Computed values

Formula	Symmetry	Functional	ΔE(VB1–VB2) [eV]
C10H10Cl4OTi2	P2_1/c	r2SCAN+rVV10	0.00